r2SCAN with independent particles and HSE06's gap, at long wavelengths gives BaAl(BO3)F2 (P-62c, hexagonal) a long-wave birefringence by independent particles of 0.031 and a long-wave refractive index by independent particles of 1.62.